Calculated properties

Cd6STe5 (#12) | DFT (PBEsol) | average distance from the Cd site to its 6 nearest neighbors: 2.950 Å